Calculations on the (010) surface of K3GdAs2S8 (C2/c) (ending in half a plane of K over KS2) with r²SCAN+rVV10 yield an outward displacement of the outermost K atoms relative to the slab centre of -0.58 Å.